intermetallic MgCdCu3Sn [P6_3mc, #186]
functional: r2SCAN+rVV10
remark: doubtful: it includes the strain energy of another functional's geometry
heat of formation: -0.05 eV atom⁻¹

Cs2Li2RhO4 (cesium lithium rhodium oxide) [Immm, #71], (001) in-plane biaxial strain of +2%
functional: DFT-PBEsol
density of states N(E) averaged over approximately EF ± 0.2 eV: 0.388 states/eV per atom
degree of spin polarisation around EF: -90.89 %
largest local spin magnetic moment μ_spin: 0.537 Bohr magnetons
energy relative to the unstrained structure: 4.818 meV per atom
⟨σ∥⟩ (tension positive): 2.723 GPa

SrNi2Si2N [I4/mmm, #139], neutral Si antisite on the Ni site (SiNi), supercell size: 30 atoms
functional: DFT-PBEsol
density of states N(E) averaged over approximately EF ± 0.4 eV: 0.340 states/eV per atom

half-Heusler HfCoSb [F-43m], at 300 K
functional: DFT-r2SCAN
100 × F_cubic/F_harmonic at classical thermal displacements: 11
percentage share of four-phonon interactions in the scattering of heat-conducting phonons: 3
100 × κC/(κP + κC): 0.00